First-principles data

formula & space group & system & functional & mean frequency-normalised phonon broadening at 300 K from HSE06 Boltzmann transport with one element's atomic mass artificially changed [%] & relative coherence contribution to the lattice thermal conductivity at 300 K (BTE, HSE06, mass of one element modified) [%] & four-phonon scattering fraction for heat-carrying phonons at 300 K (BTE, HSE06, one element's mass changed) [%] & κ$_L$-weighted median phonon MFP at 300 K (HSE06 BTE, one element's atomic mass modified) [nm] \\
\hline
MgCrVO$_4$ & Imma & temperature: 300, grain: 50, mass of: O, mass: 64.0 & Boltzmann equation in the hybrid HSE06, with O's mass set to 64 & 0.97 & 2.32 & 2.9 & 74.9 \\